Calculated properties

crystal	symmetry	functional	result
LiCu<sub>4</sub>FeO<sub>8</sub>	F-43m	r2SCAN+U	conventional cell volume (56 atoms) 556.1 Å³; volume per atom 9.930 Å³
RhTeI	Pmmn	r2SCAN+rVV10	volume of the unit cell (6 atoms) 171.0 Å³
YPd	Cmcm	optB88-vdW	unit cell volume 178.9 Å³; number of formula units Z 4; volume per atom 22.36 Å³
Ta<sub>3</sub>C<sub>2</sub>	R-3m	r²SCAN	unit cell volume (hexagonal axes, Z = 3) 190.8 Å³